We ran r2SCAN+rVV10 on glassy 69.3TiO₂–23.5Ta₂O₅–7.2Al₂O₃ (mol%) (remark: a learned potential made the glass) and found that its average Born effective charge of Al is 3.38 e, its average Born effective charge of O is -2.46 e, its average Born effective charge of Ta is 6.16 e and its average Born effective charge of Ti is 4.98 e.
We ran r2SCAN+rVV10 on glassy 29.9Ga₂O₃–48.1ZnO–22.1WO₃ (mol%) (remark: a learned potential made the glass) and found that its average Born effective charge of Ga is 3.00 e, its average Born effective charge of O is -1.95 e, its average Born effective charge of W is 5.26 e and its average Born effective charge of Zn is 2.22 e.
We ran r2SCAN+rVV10 on glassy Si₀.₅₈B₀.₄₂O₁.₃₄₇N₀.₂₉₆ (remark: a learned potential made the glass) and found that its average Born effective charge of B is 2.19 e, its average Born effective charge of N is -1.91 e, its average Born effective charge of O is -1.65 e and its average Born effective charge of Si is 3.22 e.
We ran r2SCAN+rVV10 on amorphous Ge22S78 (remark: a learned potential made the glass) and found that its average Born effective charge of Ge is 2.40 e and its average Born effective charge of S is -0.68 e.
When amorphous Zn50Hf25Mg25 oxide is calculated with r2SCAN+rVV10 (remark: a learned potential made the glass), the average Born effective charge of Hf is 4.66 e, the average Born effective charge of Mg is 2.06 e, the average Born effective charge of O is -2.17 e and the average Born effective charge of Zn is 2.07 e.
When amorphous Si65Mg35 oxynitride with 56% N is calculated with r2SCAN+rVV10 (remark: a learned potential made the glass), the average Born effective charge of Mg is 2.08 e, the average Born effective charge of N is -2.28 e, the average Born effective charge of O is -1.93 e and the average Born effective charge of Si is 3.09 e.
When amorphous Ta64La36 oxide is calculated with r2SCAN+rVV10 (remark: a learned potential made the glass), the average Born effective charge of La is 4.40 e, the average Born effective charge of O is -2.40 e and the average Born effective charge of Ta is 5.56 e.
When glassy 28.1Al₂O₃–15.8B₂O₃–28.8CaO–27.3SiO₂ (mol%) is calculated with r2SCAN+rVV10 (remark: a learned potential made the glass), the average Born effective charge of Al is 2.71 e, the average Born effective charge of B is 2.12 e, the average Born effective charge of Ca is 2.37 e, the average Born effective charge of O is -1.72 e and the average Born effective charge of Si is 3.07 e.
We ran r2SCAN+rVV10 on glassy 55.6TiO₂–33.3HfO₂–11.1La₂O₃ (mol%) (remark: a learned potential made the glass) and found that its average Born effective charge of Hf is 5.21 e, its average Born effective charge of La is 4.43 e, its average Born effective charge of O is -2.57 e and its average Born effective charge of Ti is 4.89 e.
When glassy Ge₂₀Sb₁₂Se₆₈ is calculated with r2SCAN+rVV10 (remark: a learned potential made the glass), the average Born effective charge of Ge is 2.43 e, the average Born effective charge of Sb is 2.73 e and the average Born effective charge of Se is -1.20 e.
When glassy 81SiO₂–10.1P₂O₅–8.9Al₂O₃ (mol%) is calculated with r2SCAN+rVV10 (remark: a learned potential made the glass; the cells have voids), the average Born effective charge of Al is 2.69 e, the average Born effective charge of O is -1.58 e, the average Born effective charge of P is 3.44 e and the average Born effective charge of Si is 3.22 e.